Calculated properties

Ta4Ir5Sb5 (space group I-4, No. 82), hole carriers
functional: r²SCAN + SOC
remark: The undoped crystal's own electrons and holes change the coefficient by 10 μV/K or more up to 10¹⁸ per cm³ at 900 K, and the second set's often at heavier doping and lower temperature too. Those values hang on the gap, and on giving electrons and holes the same relaxation time. HSE06 gives these bands a gap of 1.53 eV
highest power factor normalised by the relaxation time at room temperature: 14 ×10¹⁰ W/(m K² s)
highest power factor normalised by the relaxation time at 600 K: 25 ×10¹⁰ W/(m K² s)
highest power factor normalised by the relaxation time at 900 K: 32 ×10¹⁰ W/(m K² s)

Mg4CdS5 (space group I-4m2, No. 119), mobile electrons
functional: HSE06 + SOC
highest power factor normalised by the relaxation time at room temperature: 2.1 ×10¹⁰ W/(m K² s)
highest power factor normalised by the relaxation time at 600 K: 5.6 ×10¹⁰ W/(m K² s)
highest power factor normalised by the relaxation time at 900 K: 9.1 ×10¹⁰ W/(m K² s)

BaAu2S2 (space group I41/amd, No. 141), mobile electrons
functional: HSE06 + SOC
maximum power factor divided by relaxation time at 600 K with a Seebeck coefficient magnitude of at least 100 μV/K: 22 ×10¹⁰ W/(m K² s)

wurtzite-stannite Ag2HgSnSe4, mobile electrons
functional: r²SCAN + SOC
remark: The undoped crystal's own electrons and holes change the coefficient by 10 μV/K or more up to 10¹⁸ per cm³ at 300 K, up to 10¹⁹ at 600 K and up to 10¹⁹ at 900 K, and the second set's often at heavier doping and lower temperature too. Those values hang on the gap, and on giving electrons and holes the same relaxation time. r2SCAN usually makes a gap too narrow. HSE06 gives these bands a gap of 0.41 eV
highest power factor normalised by the relaxation time at room temperature: 0.65 ×10¹⁰ W/(m K² s)
highest power factor normalised by the relaxation time at 600 K: 2.1 ×10¹⁰ W/(m K² s)
highest power factor normalised by the relaxation time at 900 K: 4.5 ×10¹⁰ W/(m K² s)

Ba3Sc4O9 (space group R-3m, No. 166), hole carriers
functional: HSE06 + SOC
maximum power factor divided by relaxation time at room temperature with a Seebeck coefficient magnitude of at least 100 μV/K: 4.8 ×10¹⁰ W/(m K² s)

magnesium indium selenide (space group R-3m, No. 166), hole carriers
functional: HSE06 + SOC
maximum power factor divided by relaxation time at room temperature with a Seebeck coefficient magnitude of at least 100 μV/K: 6.4 ×10¹⁰ W/(m K² s)

LiSrSb (space group Pnma, No. 62), hole carriers
functional: HSE06 + SOC
maximum power factor divided by relaxation time at room temperature with a Seebeck coefficient magnitude of at least 100 μV/K: 2.7 ×10¹⁰ W/(m K² s)

LaAuO3 (space group Pbcm, No. 57), mobile electrons
functional: HSE06 + SOC
highest power factor normalised by the relaxation time at room temperature: 11 ×10¹⁰ W/(m K² s)
highest power factor normalised by the relaxation time at 600 K: 19 ×10¹⁰ W/(m K² s)
highest power factor normalised by the relaxation time at 900 K: 29 ×10¹⁰ W/(m K² s)

BaHfSi3O9 (space group P-6c2), holes
functional: HSE06 + SOC
highest power factor normalised by the relaxation time at room temperature: 12 ×10¹⁰ W/(m K² s)
highest power factor normalised by the relaxation time at 600 K: 24 ×10¹⁰ W/(m K² s)
highest power factor normalised by the relaxation time at 900 K: 28 ×10¹⁰ W/(m K² s)

arsenic triselenide (space group P-3m1, No. 164), mobile electrons
functional: r²SCAN + SOC
remark: The undoped crystal's own electrons and holes change the coefficient by 10 μV/K or more up to 10¹⁸ per cm³ at 600 K and up to 10¹⁹ at 900 K, and the second set's often at heavier doping and lower temperature too. Those values hang on the gap, and on giving electrons and holes the same relaxation time. r2SCAN usually makes a gap too narrow. HSE06 gives these bands a gap of 0.83 eV
maximum power factor divided by relaxation time at room temperature with a Seebeck coefficient magnitude of at least 100 μV/K: 11 ×10¹⁰ W/(m K² s)
maximum power factor divided by relaxation time at 600 K with a Seebeck coefficient magnitude of at least 100 μV/K: 32 ×10¹⁰ W/(m K² s)

Ba2Ca2P2O (space group I4/mmm, No. 139), mobile electrons
functional: HSE06 + SOC
highest power factor normalised by the relaxation time at room temperature: 3.0 ×10¹⁰ W/(m K² s)
highest power factor normalised by the relaxation time at 600 K: 8.1 ×10¹⁰ W/(m K² s)
highest power factor normalised by the relaxation time at 900 K: 14 ×10¹⁰ W/(m K² s)

Na2Te2O7 (space group Imma, No. 74), hole carriers
functional: HSE06 + SOC
highest power factor normalised by the relaxation time at room temperature: 12 ×10¹⁰ W/(m K² s)
highest power factor normalised by the relaxation time at 600 K: 14 ×10¹⁰ W/(m K² s)
highest power factor normalised by the relaxation time at 900 K: 14 ×10¹⁰ W/(m K² s)

AgAuF6 (space group R-3), holes
functional: r²SCAN + SOC
remark: The undoped crystal's own electrons and holes change the coefficient by 10 μV/K or more up to 10¹⁸ per cm³ at 600 K and up to 10¹⁹ at 900 K, and the second set's often at heavier doping and lower temperature too. Those values hang on the gap, and on giving electrons and holes the same relaxation time. r2SCAN usually makes a gap too narrow. HSE06 gives these bands a gap of 1.39 eV
highest power factor normalised by the relaxation time at room temperature: 68 ×10¹⁰ W/(m K² s)
highest power factor normalised by the relaxation time at 600 K: 110 ×10¹⁰ W/(m K² s)
highest power factor normalised by the relaxation time at 900 K: 120 ×10¹⁰ W/(m K² s)

indium monotelluride (space group R-3m, No. 166), hole carriers
functional: r²SCAN + SOC
remark: The undoped crystal's own electrons and holes change the coefficient by 10 μV/K or more up to 10¹⁸ per cm³ at 600 K and up to 10¹⁹ at 900 K, and the second set's often at heavier doping and lower temperature too. Those values hang on the gap, and on giving electrons and holes the same relaxation time. r2SCAN usually makes a gap too narrow. HSE06 gives these bands a gap of 0.84 eV
highest power factor normalised by the relaxation time at room temperature: 3.4 ×10¹⁰ W/(m K² s)
highest power factor normalised by the relaxation time at 600 K: 8.9 ×10¹⁰ W/(m K² s)
highest power factor normalised by the relaxation time at 900 K: 15 ×10¹⁰ W/(m K² s)

Ba2SnTe2S2 (space group P21/m, No. 11), mobile electrons
functional: HSE06 + SOC
maximum power factor divided by relaxation time at room temperature with a Seebeck coefficient magnitude of at least 100 μV/K: 4.7 ×10¹⁰ W/(m K² s)
maximum power factor divided by relaxation time at 600 K with a Seebeck coefficient magnitude of at least 100 μV/K: 16 ×10¹⁰ W/(m K² s)
maximum power factor divided by relaxation time at 900 K with a Seebeck coefficient magnitude of at least 100 μV/K: 36 ×10¹⁰ W/(m K² s)

CdZn7Se8 (space group F-43m, No. 216), hole carriers
functional: HSE06 + SOC
highest power factor normalised by the relaxation time at room temperature: 7.1 ×10¹⁰ W/(m K² s)
highest power factor normalised by the relaxation time at 600 K: 23 ×10¹⁰ W/(m K² s)
highest power factor normalised by the relaxation time at 900 K: 41 ×10¹⁰ W/(m K² s)

LaCoC2 (space group Cc), electrons
functional: HSE06 + SOC
highest power factor normalised by the relaxation time at room temperature: 9.5 ×10¹⁰ W/(m K² s)
highest power factor normalised by the relaxation time at 600 K: 27 ×10¹⁰ W/(m K² s)
highest power factor normalised by the relaxation time at 900 K: 48 ×10¹⁰ W/(m K² s)

bismuth telluride (space group Fmm2, No. 42), mobile electrons
functional: HSE06 + SOC
highest power factor normalised by the relaxation time at room temperature: 4.9 ×10¹⁰ W/(m K² s)
highest power factor normalised by the relaxation time at 600 K: 8.8 ×10¹⁰ W/(m K² s)
highest power factor normalised by the relaxation time at 900 K: 12 ×10¹⁰ W/(m K² s)

cadmium metagermanate ilmenite (space group R-3, No. 148), hole carriers
functional: HSE06 + SOC
highest power factor normalised by the relaxation time at room temperature: 42 ×10¹⁰ W/(m K² s)
highest power factor normalised by the relaxation time at 600 K: 52 ×10¹⁰ W/(m K² s)
highest power factor normalised by the relaxation time at 900 K: 56 ×10¹⁰ W/(m K² s)

Ag2Ga2Se3S (space group C2, No. 5), mobile electrons
functional: r²SCAN + SOC
highest power factor normalised by the relaxation time at room temperature: 1.4 ×10¹⁰ W/(m K² s)
highest power factor normalised by the relaxation time at 600 K: 3.8 ×10¹⁰ W/(m K² s)
highest power factor normalised by the relaxation time at 900 K: 6.8 ×10¹⁰ W/(m K² s)

palladium selenite (space group C2/m, No. 12), mobile electrons
functional: r²SCAN + SOC
remark: The undoped crystal's own electrons and holes change the coefficient by 10 μV/K or more up to 10¹⁸ per cm³ at 600 K and up to 10¹⁹ at 900 K, and the second set's often at heavier doping and lower temperature too. Those values hang on the gap, and on giving electrons and holes the same relaxation time. r2SCAN usually makes a gap too narrow. HSE06 gives these bands a gap of 2.18 eV
highest power factor normalised by the relaxation time at room temperature: 7.9 ×10¹⁰ W/(m K² s)
highest power factor normalised by the relaxation time at 600 K: 17 ×10¹⁰ W/(m K² s)
highest power factor normalised by the relaxation time at 900 K: 24 ×10¹⁰ W/(m K² s)

Sr4SnS5 (space group I4), electrons
functional: HSE06 + SOC
highest power factor normalised by the relaxation time at room temperature: 37 ×10¹⁰ W/(m K² s)
highest power factor normalised by the relaxation time at 600 K: 75 ×10¹⁰ W/(m K² s)
highest power factor normalised by the relaxation time at 900 K: 100 ×10¹⁰ W/(m K² s)

rubidium calcium niobate (space group P4/mmm, No. 123), mobile electrons
functional: r²SCAN + SOC
highest power factor normalised by the relaxation time at room temperature: 6.6 ×10¹⁰ W/(m K² s)
highest power factor normalised by the relaxation time at 600 K: 18 ×10¹⁰ W/(m K² s)
highest power factor normalised by the relaxation time at 900 K: 29 ×10¹⁰ W/(m K² s)

Cu2ZnSiTe2Se2 (space group C2, No. 5), mobile electrons
functional: r²SCAN + SOC
remark: The undoped crystal's own electrons and holes change the coefficient by 10 μV/K or more up to 10¹⁸ per cm³ at 900 K, and the second set's often at heavier doping and lower temperature too. Those values hang on the gap, and on giving electrons and holes the same relaxation time. r2SCAN usually makes a gap too narrow. HSE06 gives these bands a gap of 1.24 eV
maximum power factor divided by relaxation time at room temperature with a Seebeck coefficient magnitude of at least 100 μV/K: 4.9 ×10¹⁰ W/(m K² s)

In3AlN4 (space group Cm, No. 8), mobile electrons
functional: r²SCAN + SOC
remark: The undoped crystal's own electrons and holes change the coefficient by 10 μV/K or more up to 10¹⁸ per cm³ at 900 K, and the second set's often at heavier doping and lower temperature too. Those values hang on the gap, and on giving electrons and holes the same relaxation time. r2SCAN usually makes a gap too narrow. HSE06 gives these bands a gap of 1.42 eV
highest power factor normalised by the relaxation time at room temperature: 1.3 ×10¹⁰ W/(m K² s)
highest power factor normalised by the relaxation time at 600 K: 3.5 ×10¹⁰ W/(m K² s)
highest power factor normalised by the relaxation time at 900 K: 6.4 ×10¹⁰ W/(m K² s)

In2SiS3 (space group P-1, No. 2), mobile electrons
functional: r²SCAN + SOC
highest power factor normalised by the relaxation time at room temperature: 13 ×10¹⁰ W/(m K² s)
highest power factor normalised by the relaxation time at 600 K: 32 ×10¹⁰ W/(m K² s)
highest power factor normalised by the relaxation time at 900 K: 41 ×10¹⁰ W/(m K² s)

Li3NdSb2 (space group P-3m1, No. 164), mobile electrons
functional: r²SCAN + SOC
remark: The undoped crystal's own electrons and holes change the coefficient by 10 μV/K or more up to 10²⁰ per cm³ at 300 K, up to 10²⁰ at 600 K and up to 10²⁰ at 900 K, and the second set's often at heavier doping and lower temperature too. Those values hang on the overlap, and on giving electrons and holes the same relaxation time. r2SCAN can close a real gap. In the DFT code and without spin-orbit coupling, HSE06 gives these bands a gap of 0.07 eV
highest power factor normalised by the relaxation time at room temperature: 8.6 ×10¹⁰ W/(m K² s)
highest power factor normalised by the relaxation time at 600 K: 31 ×10¹⁰ W/(m K² s)
highest power factor normalised by the relaxation time at 900 K: 59 ×10¹⁰ W/(m K² s)

Y(SeO4)F (space group C2/m, No. 12), mobile electrons
functional: r²SCAN + SOC
highest power factor normalised by the relaxation time at room temperature: 8.6 ×10¹⁰ W/(m K² s)
highest power factor normalised by the relaxation time at 600 K: 22 ×10¹⁰ W/(m K² s)
highest power factor normalised by the relaxation time at 900 K: 30 ×10¹⁰ W/(m K² s)

scandium vanadate (space group Cmcm, No. 63), hole carriers
functional: HSE06 + SOC
highest power factor normalised by the relaxation time at room temperature: 22 ×10¹⁰ W/(m K² s)
highest power factor normalised by the relaxation time at 600 K: 41 ×10¹⁰ W/(m K² s)
highest power factor normalised by the relaxation time at 900 K: 51 ×10¹⁰ W/(m K² s)

CuAu-ordered GaAlN2, mobile electrons
functional: HSE06 + SOC
maximum power factor divided by relaxation time at room temperature with a Seebeck coefficient magnitude of at least 100 μV/K: 2.2 ×10¹⁰ W/(m K² s)
maximum power factor divided by relaxation time at 600 K with a Seebeck coefficient magnitude of at least 100 μV/K: 7.9 ×10¹⁰ W/(m K² s)
maximum power factor divided by relaxation time at 900 K with a Seebeck coefficient magnitude of at least 100 μV/K: 33 ×10¹⁰ W/(m K² s)

lead zirconate (space group Pnma, No. 62), hole carriers
functional: r²SCAN + SOC
highest power factor normalised by the relaxation time at room temperature: 14 ×10¹⁰ W/(m K² s)
highest power factor normalised by the relaxation time at 600 K: 32 ×10¹⁰ W/(m K² s)
highest power factor normalised by the relaxation time at 900 K: 43 ×10¹⁰ W/(m K² s)

CaBi4S7 (space group Cm, No. 8), hole carriers
functional: HSE06 + SOC
highest power factor normalised by the relaxation time at room temperature: 12 ×10¹⁰ W/(m K² s)
highest power factor normalised by the relaxation time at 600 K: 21 ×10¹⁰ W/(m K² s)
highest power factor normalised by the relaxation time at 900 K: 25 ×10¹⁰ W/(m K² s)